{"formula": "GaCu2Ag", "sg": "P-6m2", "xc": "PET-OMAD-S (machine-learned potential)", "entropy at 298.15 K [J/(mol K)]": 153.32}
{"formula": "RhW", "sg": "P4/mmm", "xc": "PBEsol", "entropy at 298.15 K [J/(mol K)]": 66.54}
{"formula": "Ti2S", "sg": "P-3m1", "xc": "PBEsol", "entropy at 298.15 K [J/(mol K)]": 71.73}
{"formula": "Sc2YN3", "sg": "P-3m1", "xc": "PBEsol", "entropy at 298.15 K [J/(mol K)]": 102.78}
{"formula": "trigonal BaSi2", "sg": "P-3m1", "case": "at 1 GPa", "xc": "PBEsol", "entropy at 298.15 K [J/(mol K)]": 94.65}
{"formula": "Sr2STe", "sg": "R-3m", "xc": "PBEsol", "entropy at 298.15 K [J/(mol K)]": 160.24}
{"formula": "AuPd", "sg": "P-6m2", "xc": "PET-OMAD-S (machine-learned potential)", "entropy at 298.15 K [J/(mol K)]": 81.22}
{"formula": "Hf2S", "sg": "P-3m1", "xc": "PET-OMAD-S (machine-learned potential)", "entropy at 298.15 K [J/(mol K)]": 101.52}
{"formula": "TlSiP", "sg": "R3m", "xc": "r²SCAN", "entropy at 298.15 K [J/(mol K)]": 94.05}
{"formula": "Al4AsSb3", "sg": "P3m1", "xc": "PET-OMAD-S (machine-learned potential)", "entropy at 298.15 K [J/(mol K)]": 259.60}
{"formula": "AlPtRuTi", "sg": "P4mm", "xc": "PBEsol", "entropy at 298.15 K [J/(mol K)]": 124.84}
{"formula": "tetragonal PdO", "sg": "P42/mmc", "xc": "PET-OMAD-S (machine-learned potential)", "entropy at 298.15 K [J/(mol K)]": 41.54, "observed": "standard entropy 39.3 J/(mol K) (298 K)"}
{"formula": "InAlSb2", "sg": "P3m1", "xc": "PET-OMAD-S (machine-learned potential)", "entropy at 298.15 K [J/(mol K)]": 157.36}
{"formula": "chromatite (CrCaO4)", "xc": "PET-OMAD-S (machine-learned potential)", "entropy at 298.15 K [J/(mol K)]": 122.16, "observed": "standard entropy 133.9 J/(mol K) (298 K)"}
{"formula": "IrPt", "sg": "R-3m", "xc": "PBEsol", "entropy at 298.15 K [J/(mol K)]": 76.82}
{"formula": "Cd2MgO3", "sg": "P-3m1", "xc": "PBEsol", "entropy at 298.15 K [J/(mol K)]": 144.36}